formula, symmetry, system, method, result, measured
YAlN2, P3m1, -2% biaxial strain in the (0001) plane, rSCAN, electron effective mass m* 0.28 m0, -
Li2MoO4, C2/c, -, r2SCAN, mass density 2.92 g cm⁻³; decomposition energy ΔEd (compound minus competing phases) 42 meV atom⁻¹; cohesive energy Ec 5.16 eV atom⁻¹, Li2MoO4 (R-3): density 3.03 g/cm³ (single crystal)
CaY₂H₆, "Immm, orthorhombic", -, PBE, average volume per atom 12.2 Å³ per atom, -
K4MnSbCl3, P4/nmm, -, PBE, net magnetization 0.00 μB/atom, -